First-principles data

LiMnSnS4 (space group Imma, #74); r²SCAN with spin–orbit coupling; magnetocrystalline anisotropy energy per unit volume: 0.48 MJ/m³; magnetocrystalline anisotropy (MCA): 0.43 meV per magnetic atom
Mg2AlCr3S8 (space group R-3m, #166); r²SCAN with spin–orbit coupling; magnetocrystalline anisotropy energy per unit volume: -0.10 MJ/m³; magnetocrystalline anisotropy (MCA): -0.057 meV per magnetic atom
VPt12In3 (space group P4/mmm); r²SCAN with spin–orbit coupling; magnetocrystalline anisotropy energy per unit volume: 1.20 MJ/m³
SrFe2Al9 (space group P6/mmm, #191); r²SCAN with spin–orbit coupling; magnetocrystalline anisotropy energy per unit volume: 0.068 MJ/m³; magnetocrystalline anisotropy (MCA): 0.045 meV per magnetic atom
La2Mg4FePt (space group Amm2, #38); r²SCAN with spin–orbit coupling; magnetocrystalline anisotropy energy per unit volume: 0.40 MJ/m³; magnetocrystalline anisotropy (MCA): 0.47 meV per magnetic atom; spin magnetization: 0.13 T
V2Fe3 (space group I4/mmm, #139); r²SCAN with spin–orbit coupling; magnetocrystalline anisotropy energy per unit volume: -0.70 MJ/m³; magnetocrystalline anisotropy (MCA): -0.054 meV per magnetic atom; spin magnetization: 0.72 T
VFeAlC (space group P-3m1); r²SCAN with spin–orbit coupling; magnetocrystalline anisotropy energy per unit volume: -0.82 MJ/m³; magnetocrystalline anisotropy (MCA): -0.23 meV per magnetic atom
YFe12B6 (space group R-3m); r²SCAN with spin–orbit coupling; magnetocrystalline anisotropy energy per unit volume: -0.92 MJ/m³; magnetocrystalline anisotropy (MCA): -0.095 meV per magnetic atom; spin magnetization: 1.52 T
Hf2Mn3Al (space group P63/mmc); r²SCAN with spin–orbit coupling; magnetocrystalline anisotropy energy per unit volume: 2.51 MJ/m³; magnetocrystalline anisotropy (MCA): 0.51 meV per magnetic atom
Ca3VI8 (space group R-3m); r²SCAN with spin–orbit coupling; magnetocrystalline anisotropy energy per unit volume: 0.0093 MJ/m³; magnetocrystalline anisotropy (MCA): 0.027 meV per magnetic atom
Ni5Pt2 (space group C2/m, #12); r²SCAN with spin–orbit coupling; magnetocrystalline anisotropy energy per unit volume: 2.53 MJ/m³; magnetocrystalline anisotropy (MCA): 0.27 meV per magnetic atom; anisotropy field Ba: 9.8 T; magnetic hardness parameter κ: 2.76; theoretical maximum energy product: 83 kJ/m³; spin magnetization: 0.65 T
Rb4Fe2O5 (space group C2/c, #15); r²SCAN with spin–orbit coupling; magnetocrystalline anisotropy energy per unit volume: 0.061 MJ/m³; magnetocrystalline anisotropy (MCA): 0.042 meV per magnetic atom